Simulation summary

When Hf₂CoAl₃ (#194) is calculated with DFT-PBE, the total spin moment per formula unit is 1.3 μB.
When Th₅As₄Te (#12) is calculated with r²SCAN+rVV10, the total spin moment per formula unit is 0.00 μB.
When cubic rubidium sulphide is calculated with DFT-HSE06, the total spin moment per formula unit is 0.00 μB.
When Zr₂AlSb₂ (#71) is calculated with r²SCAN+rVV10, the total spin moment per formula unit is 0.00 μB.
We ran r²SCAN+rVV10 on CuAlCr₂Se₄ (#82) and found that its total spin moment per formula unit is 8.0 μB.
When Sn₂VTe₄ (#2) is calculated with DFT-r2SCAN, the total spin moment per formula unit is 0.00 μB.
When V₁₁W₂ (#166) is calculated with DFT-r2SCAN, the total spin moment per formula unit is 0.37 μB.
We ran DFT-PBE on Ti₁₀FeSb₅ (#97) (remark: other calculations of this phase find no net moment) and found that its total spin moment per formula unit is 1.06 μB.